Simulation summary

With HSE06, we obtain for ordered InTe0.5Se0.5 [P4mm] a calculated band gap with spin-orbit coupling of 0.00 eV.
With r2SCAN + SOC, we obtain for electrons as charge carriers in AgBr5Pb2 [C2/c] a Seebeck coefficient at 900 K (doping 1e+18 per cm³) of -729 μV/K, a Seebeck coefficient at 900 K (doping 1e+19 per cm³) of -531 μV/K, a Seebeck coefficient at 900 K (doping 1e+20 per cm³) of -332 μV/K and a Seebeck coefficient at 900 K (doping 1e+21 per cm³) of -131 μV/K.